Computed values

CrLi2O3 (No. 9) / PBE / volume of the unit cell: 200.9 Å³ / number of formula units Z: 4
WSnS4 (Imma) / PBEsol / volume of the unit cell (24 atoms): 535.6 Å³
Zr2InGa (Cmmm) / OFR2 / volume of the unit cell (8 atoms): 159.5 Å³
Ga2TeSe (R-3m) / PBEsol / volume of the unit cell (hexagonal axes): 266.3 Å³ / number of atoms in the cell: 12
delta′-NbN (P63/mmc) / optB88-vdW / volume of the unit cell (Z = 2): 43.12 Å³ / volume per atom: 10.78 Å³
BaGe2NiRh (No. 119) / PBEsol / volume of the unit cell: 200.9 Å³ / number of atoms in the cell: 10 / volume per atom: 20.09 Å³
Hg3S2Te (No. 44) / PET-OMAD-S (machine-learned potential) / volume of the unit cell (12 atoms): 337.8 Å³
AlC2Cr4Ge (No. 187) / PBEsol / volume of the unit cell (8 atoms): 86.54 Å³
Fe2MnNi4Pt (No. 123) / LDA / volume of the unit cell (8 atoms): 87.70 Å³
AuCsMgS2 (No. 67) / r²SCAN+SOC / volume of the unit cell (20 atoms): 546.8 Å³ / volume per atom: 27.34 Å³
B2Nd3Ni7 (No. 194) / r²SCAN / volume of the unit cell: 331.2 Å³ / number of atoms in the cell: 24
Ag2GaSr (No. 166) / SevenNet-0 (machine-learned potential) / volume of the unit cell (hexagonal axes): 300.1 Å³ / number of formula units Z: 3
CHf2 (No. 164) / PET-MAD-S 1.6 (machine-learned potential) / volume of the unit cell: 48.72 Å³ / number of atoms in the cell: 3
CHf3N2Zr (No. 160) / MACE-MPA-0 (machine-learned potential) / volume of the unit cell (hexagonal axes): 288.3 Å³ / number of formula units Z: 3
AlAs4Ga2In (No. 25) / MACE-MPA-0 (machine-learned potential) / volume of the unit cell (8 atoms): 200.2 Å³
Ba2C3 (Pnnm) / PBEsol+D3(BJ) / volume of the unit cell: 218.8 Å³ / number of formula units Z: 2